Q: What does DFT-r2SCAN give for orthorhombic Mg3AlSn2 (Cmmm)?
A: The states at the Fermi level per eV per atom of its element (Al 3p) is 0.33, the states at the Fermi level per eV per atom of its element (Sn 5s) is 0.071 and the states at the Fermi level per eV per atom of its element (Sn 5p) is 0.44.

Q: What does DFT-r2SCAN give for Y5Ir4Cu (P4/mmm)?
A: The states at the Fermi level per eV per atom of its element (Y 4d) is 0.30, the states at the Fermi level per eV per atom of its element (Ir 5d) is 0.22 and the states at the Fermi level per eV per atom of its element (Cu 3d) is 0.10.